Calculated properties

hexagonal MgAuB$_4$ (space group P6/mmm)
functional: HSE06
volume of the conventional unit cell: 59.59 Å³
number of formula units Z: 1

monoclinic LiBiTiO$_4$ (space group P2/c)
functional: r2SCAN+rVV10
volume of the conventional unit cell: 344.1 Å³
number of atoms in the cell: 28
volume per atom: 12.29 Å³

monoclinic Hf$_2$Ti$_3$GeO$_{12}$ (space group Pc)
functional: r²SCAN
volume of the conventional unit cell (36 atoms): 371.2 Å³

rhombohedral Pd$_3$Sn$_2$S$_2$ (space group R$\bar{3}$m)
functional: PET-OMat-S (machine-learned potential)
volume of the conventional unit cell (hexagonal axes, 21 atoms): 418.4 Å³

skutterudite IrSb$_3$
functional: BEEF-vdW
volume of the conventional unit cell: 845.8 Å³
number of formula units Z: 8

RuRh (space group P4/mmm)
functional: PET-OMAD-S (machine-learned potential)
volume of the conventional unit cell: 26.80 Å³
number of formula units Z: 1
volume per atom: 13.40 Å³

cubic Ba$_2$SrNa (space group F$\bar{4}$3m)
functional: AM05+SOC
volume of the conventional unit cell: 859.2 Å³
number of atoms in the cell: 16
volume per atom: 53.70 Å³

rhombohedral BaIn$_2$SnO$_6$ (space group R$\bar{3}$)
functional: SevenNet-0 (machine-learned potential)
volume of the conventional unit cell (hexagonal axes, 30 atoms): 522.3 Å³

monoclinic C$_2$N$_2$O$_6$Se$_2$ (space group C2/c)
functional: r2SCAN+D3(BJ)-ATM
volume of the conventional unit cell: 670.7 Å³
number of atoms in the cell: 48

Ruddlesden-Popper Ba$_2$PbO$_4$ (space group I4/mmm)
functional: r2SCAN+rVV10
volume of the conventional unit cell (Z = 2): 245.4 Å³
volume per atom: 17.53 Å³

Sc5HfN4 (space group C2/m)
functional: MACE-MPA-0 (machine-learned potential)
volume of the conventional unit cell (Z = 2): 281.4 Å³

monoclinic Ni$_2$In$_5$ (space group C2/m)
functional: SevenNet-0 (machine-learned potential)
volume of the conventional unit cell (14 atoms): 294.5 Å³

tetragonal Hf$_2$V$_2$GeSi (space group P4mm)
functional: PBE
volume of the conventional unit cell: 97.92 Å³
number of formula units Z: 1

tetragonal Ba$_2$ZrTiO$_6$ (space group P4/mmm)
functional: PBEsol
volume of the conventional unit cell (10 atoms): 136.0 Å³

cubic Sc$_4$Se$_3$S (space group Pm$\bar{3}$m)
functional: PET-OMAD-S (machine-learned potential)
volume of the conventional unit cell: 152.3 Å³
number of atoms in the cell: 8
volume per atom: 19.03 Å³

NaSrVF6 (space group P312)
functional: r2SCAN+U
volume of the conventional unit cell: 133.8 Å³
number of formula units Z: 1
volume per atom: 14.87 Å³

cubic AuSbSn (space group F$\bar{4}$3m)
functional: PBEsol
volume of the conventional unit cell: 304.4 Å³
number of atoms in the cell: 12

orthorhombic Sr$_2$MoVO$_6$ (space group Fmm2)
functional: PBE+U
volume of the conventional unit cell: 1022 Å³
number of formula units Z: 8

RbCuTiN2 (space group P-4m2)
functional: MACE-MPA-0 (machine-learned potential)
volume of the conventional unit cell (Z = 1): 85.65 Å³

orthorhombic Ag$_3$Cu$_3$Ga$_2$ (space group Pmmm)
functional: PET-OMat-S (machine-learned potential)
volume of the conventional unit cell (8 atoms): 120.7 Å³

LiSmCrO4 (space group C2)
functional: PBE+U
volume of the conventional unit cell: 338.5 Å³
number of atoms in the cell: 28
volume per atom: 12.09 Å³

wurtzite-derived ZnSiN$_2$
functional: r2SCAN+rVV10
volume of the conventional unit cell: 163.5 Å³
number of atoms in the cell: 16

orthorhombic CaPdAg (space group Imma)
functional: optB88-vdW
volume of the conventional unit cell: 247.2 Å³
number of formula units Z: 4

tetragonal BaTe$_2$ (space group I4/mcm)
functional: PBE
volume of the conventional unit cell (Z = 4): 474.7 Å³

orthorhombic VNb$_2$WSe$_8$ (space group Pmm2)
functional: r2SCAN+rVV10
volume of the conventional unit cell (12 atoms): 259.3 Å³

triclinic CoCu$_2$Sb$_8$ (space group P$\bar{1}$)
functional: r²SCAN
volume of the conventional unit cell: 270.1 Å³
number of formula units Z: 1
volume per atom: 24.55 Å³

tetragonal Au$_3$In (space group I4/mmm)
functional: optB88-vdW
volume of the conventional unit cell: 303.8 Å³
number of formula units Z: 4

monoclinic NaAgH$_2$O$_2$ (space group C2)
functional: LDA
remark: doubtful: it relaxed to a cell whose proportions differ from the given one's by over 8%
volume of the conventional unit cell (12 atoms): 116.4 Å³

tetragonal Sr$_2$RuCoSi$_2$ (space group P$\bar{4}$m2)
functional: PET-OMat-S (machine-learned potential)
volume of the conventional unit cell: 146.4 Å³
number of atoms in the cell: 6

tetragonal NiPS$_4$ (space group P4$_2$/mcm)
functional: r²SCAN
volume of the conventional unit cell (12 atoms): 339.8 Å³
volume per atom: 28.32 Å³

orthorhombic Sn$_2$GePb$_5$ (space group Cmm2)
functional: PBEsol
volume of the conventional unit cell: 593.7 Å³
number of atoms in the cell: 16
volume per atom: 37.11 Å³

trigonal Sn$_3$GeS$_2$Se$_6$ (space group P$\bar{3}$m1)
functional: PBE+D3(BJ)
volume of the conventional unit cell: 287.3 Å³
number of formula units Z: 1